| Crystal | Space group | Functional | Magnetization M [μB/atom] |
|---|---|---|---|
| Sn2AuLa | P4/nmm, No. 129 | DFT (r2SCAN) | 0.0 |
| Fe2LaSbAs | Cmcm, No. 63 | rev-vdW-DF2 | 0.7 |
| Ge2Sb2Te2Se3 | P-3m1, No. 164 | vdW-DF3-opt2 | 0.0 |
| MnAg2CsBr8 | P-1, No. 2 | r²SCAN+U+rVV10 | 0.0 |
| Fe4CoLa2Sr3O15 | R-3m, No. 166 | r²SCAN+U | 0.8 |
| CsKSn2O3 | R-3m | DFT (r2SCAN) | 0.0 |
| CuAs2O6 | P4_2/mnm, No. 136 | DFT (r2SCAN) | 0.1 |
| ThPu2C2 | R-3m | DFT (r2SCAN) | 0.0 |
| Li7Cu6O12 | P-1 | DFT (r2SCAN) | 0.0 |
| PaIn2SrI8 | P2/m, No. 10 | r²SCAN+rVV10 | 0.0 |
| RhPdPt | P3m1 | DFT (r2SCAN) | 0.5 |
| Ni2PtCo5 | I4/mmm, No. 139 | AM05 | 1.3 |